Computed values

We ran r²SCAN on SmNbO4 (C2/c) (at 600 K) and found that its force from third-order IFCs as % of that from second-order IFCs at classical thermal displacements is 20, its % of heat-carrying phonon scattering from 4ph processes is 19 and its 100 × κC/(κP + κC) is 26. When CuZn2InSe4 (copper zinc indium selenide) (I-4) is calculated with r²SCAN, the net spin moment is 0.0 μ_B/atom. We ran r2SCAN+rVV10 on FrGdS2 (R-3m) and found that its mean atomic volume is 30 Å³ per atom. We ran r²SCAN on the Y-Mg-Ga compound Y4MgGa3 (P4/mmm) and found that its real part of the relative permittivity at 633 nm is -0.24 and its imaginary relative permittivity (2nk) at 633 nm is 28. We ran HSE on cubic spinel AgIn5S8 (F-43m) and found that its B (HSE06) is 72 GPa, its shear modulus (HSE06) is 22 GPa and its HSE06 Young's modulus is 60.9 GPa. When TbPt4In (F-43m) is calculated with r²SCAN, the real part of the relative permittivity at 633 nm is 7.9 and the imaginary relative permittivity (2nk) at 633 nm is 27. We ran HSE on a (110)-oriented surface of Ca2 F2 O2 (C2/m) (terminated by F over Ca, from the bulk band edges) and found that its VBM depth below vacuum is 7.4 eV. When RbMnFe2Cl8 (rubidium manganese iron chloride) (C2/m) is calculated with r2SCAN+U+rVV10, the dNN(Fe–Cl) is 2.22 angstrom, the dNN(Mn–Cl) is 2.48 angstrom and the dNN(Rb–Cl) is 3.29 angstrom. When the In-La-Y-Al compound InLaYAl (F-43m) is calculated with PET-MAD-S 1.6 (machine-learned potential), the heat of formation is -0.5 eV/atom. We ran PET-MAD-S 1.6 (machine-learned potential) on defect stannite ZnGa2Se4 (I-42m) and found that its Tr(κL)/3 at 300 K is 8.961 W/(m K), its 300 K lattice thermal conductivity (LTC) transverse to the c axis is 9.409 W/(m K), its lattice thermal conductivity parallel to c (300 K) is 8.064 W/(m K) and its average κL at 300 K (isotopically pure) is 9.256 W/(m K). When P6/mmm TaB2(10-11) on P63/mmc NiAs(10-10) is calculated with r2SCAN+rVV10, the interfacial work of separation is 1.94 J/m², the d_min (film–substrate) is 2.04 angstrom and the contact potential difference Φ(TaB2) − Φ(NiAs) is -0.568 eV. When Ni1 O6 Se2 Tl2 (C2/m) is calculated with r2SCAN+U+rVV10, the net spin moment is 0.0 μ_B/atom.